Computed values

Ga4 Ni1 Ru3 in #47 by r2SCAN, harmonic, at constant volume -> isochoric heat capacity at 298 K from r2SCAN harmonic lattice dynamics 187.2 J/(mol K)
In4 La1 Sc2 Y1 in #166 by r²SCAN -> energy above the convex hull 77 meV atom⁻¹, cohesive energy of the solid 3.74 eV per atom, DOS at the Fermi level 0.60 per eV per atom, Sommerfeld constant without mass enhancement 11.28 mJ/(mol K²), D_calc 6.29 g/cm³
ZrRh4Zn2Ge in P4/mmm by r²SCAN -> energy above the convex hull 0.0 meV atom⁻¹, cohesive energy of the solid 5.01 eV per atom, DOS at the Fermi level 0.20 per eV per atom, Sommerfeld constant without mass enhancement 3.76 mJ/(mol K²), D_calc 10.22 g/cm³
amorphous La58Al42 oxide by r2SCAN+rVV10 (remark: a learned potential made the glass) -> lattice vibrational entropy at 300 K 2.59 k_B per atom, zero-point energy 66.3 meV atom⁻¹